## CsMgH3 in R-3m
HSE06 results
calculated smallest valence-to-conduction band separation at the same k-point: 4.26 eV

## CaLuAl3O7 in P2_1
r2SCAN results
m* of holes at 2° from the a-axis: 3.3 m₀
m_h* along b: 25 m₀

## Ba3MgGa2 in P21/c
r2SCAN results
magnetic moment per atom: 0.01 μ_B/atom

## ordered GaSb0.75As0.25 in I-42m
r2SCAN+rVV10 results
calculated hydrostatic deformation potential of the lowest direct gap (dE/d ln V): -6.61 eV
modulus of hydrostatic compression: 59.9 GPa

## Ga2AlN3 in Imm2, missing Ga atom, in the growth regime where the defect forms most readily
r2SCAN with HSE06 band edges results
defect formation energy with E_F halfway between the VBM and CBM: 6.91 eV

## LiTi2O4 in Imma
r2SCAN+U results
remark: not an altermagnet
transport spin polarization for the optimal current direction: 0.00 %
max. AM spin splitting: 0.00 eV
avg. altermagnetic splitting ΔE_avg: 0.000 eV

## AlCrTaO6 in P4_2nm, (100) face, top layer 3 O, then AlCrTa, from the bulk band edges
r2SCAN results
surface EA: 6.47 eV

## LiBa2AgP2 in P-6m2, Pd-for-Li substitution, 1 out of 4
HSE06 results
remark: doubtful
net spin magnetization integrated over the cell: 0.000 μ_B
maximum site-projected spin moment: 0.085 μ_B

## Y3Ag3SbS8 in R-3m
r2SCAN results
average Ag Bader charge: 0.52 e
average Y Bader charge: 2.02 e
average Sb Bader charge: 1.49 e
average S Bader charge: -1.14 e

## ordered BaSe0.75S0.25 in Pmmm
r2SCAN+rVV10 results
average Ba Bader charge: 1.45 e
average Se Bader charge: -1.44 e
average S Bader charge: -1.48 e

## PbInO2 in R-3m
r2SCAN results
magnetic moment per atom: 0.00 μ_B/atom

## CsCa2Cl5 in Immm
r2SCAN+rVV10 shifted to the HSE06 gap results
n (E ∥ a, λ = 589 nm): 1.72
refractive index n_b at 589 nm: 1.73
refractive index n in the crystallographic c direction at λ = 589 nm: 1.73